* rhombohedral Zr4P3Te2 (space group R-3m): PBEsol current spin polarisation (positive for majority spin) 0.0 %, plasma frequency anisotropy (ω_p,max − ω_p,min) 2.86 eV